Computed values

SbAlPAs (No. 156); SevenNet-0 (machine-learned potential); unit cell volume: 323.3 Å³; number of atoms in the cell: 12
TaNi2Al3 (No. 123); PBEsol; unit cell volume: 79.33 Å³; number of formula units Z: 1; volume per atom: 13.22 Å³
SrAu3 (No. 62); r²SCAN; unit cell volume: 367.8 Å³; number of atoms in the cell: 16; volume per atom: 22.99 Å³
PdCu2Al3 (No. 123); SevenNet-l3i5 (machine-learned potential); unit cell volume: 82.26 Å³; number of formula units Z: 1
PdNiGeSi (No. 99); PBE; unit cell volume: 56.32 Å³; number of atoms in the cell: 4; volume per atom: 14.08 Å³
In7P6Sb (No. 160); HISS; unit cell volume (hexagonal axes): 1108 Å³; number of atoms in the cell: 42
Ag2Mg2CO (No. 160); SevenNet-l3i5 (machine-learned potential); unit cell volume (hexagonal axes, Z = 3): 289.6 Å³; volume per atom: 16.09 Å³
InSe (No. 140); rev-vdW-DF2; unit cell volume (Z = 8): 451.6 Å³
Ir7In (No. 225); HSEsol; unit cell volume (32 atoms): 456.5 Å³; volume per atom: 14.27 Å³
Hf2MoPt (No. 225); r²SCAN; unit cell volume: 284.8 Å³; number of atoms in the cell: 16; volume per atom: 17.80 Å³
Sr2Ca5N10 (No. 12); r²SCAN; unit cell volume (34 atoms): 505.6 Å³
NaMgAs (No. 62); HSEsol; unit cell volume (12 atoms): 255.5 Å³
NaMgH3 (No. 221); r²SCAN; unit cell volume: 56.05 Å³; number of atoms in the cell: 5
Zr8O15 (No. 1); r²SCAN; unit cell volume (23 atoms): 281.1 Å³
KMnO4 (Pnma); r2SCAN+U+rVV10; unit cell volume: 359.5 Å³; number of formula units Z: 4
Mn4Ni3Cu3Be2 (P-6m2); r²SCAN; unit cell volume: 140.3 Å³; number of formula units Z: 1
GaAl2C (No. 194); r²SCAN; unit cell volume: 106.6 Å³; number of formula units Z: 2
anti-CdCl2-type Cs2O; r2SCAN+D3(BJ); unit cell volume (hexagonal axes): 294.4 Å³; number of atoms in the cell: 9
BaHgO2 (No. 194); PBEsol; unit cell volume (Z = 2): 186.8 Å³
HgTlBiSnBr4 (Cm); HSEsol; unit cell volume (16 atoms): 571.9 Å³
TiMn2O6 (No. 162); HSE06 (remark: not the ground state); unit cell volume (Z = 1): 84.29 Å³
ordered Al0.5Ga0.5As (No. 216); PBEsol; unit cell volume (64 atoms): 1460 Å³
ordered Hf0.75Zr0.25S2 (No. 12); PBEsol; unit cell volume: 533.5 Å³; number of atoms in the cell: 24
Y3C2 (P-3m1); r2SCAN+rVV10; unit cell volume: 105.0 Å³; number of atoms in the cell: 5; volume per atom: 21.00 Å³